First-principles data

Compound  Space group  Functional  Result
Na3YBi2Se6  C2/m  r2SCAN shifted to the HSE06 gap + SOC  computed absorption onset relative to the band gap 0.28 eV; optical absorption edge at 10 μm⁻¹ (direct transitions only) 2.16 eV; direct optical absorption coefficient α at λ = 589 nm 4.1 per μm; photovoltaic efficiency limit of a 0.5 μm film from direct optical transitions 18.3 %
Cd2ZnS2Se  #107  OFR2  density of electronic states g(E) within roughly 0.2 eV on either side of the Fermi level 0.128 states/eV per atom